DFT results

Within HSE06, ordered AlP0.2Sb0.8 (space group No. 160) is found to have a calculated Eg^dir of 0.940 eV and a harmonic mean of the directional hole effective masses of 0.226 m_e.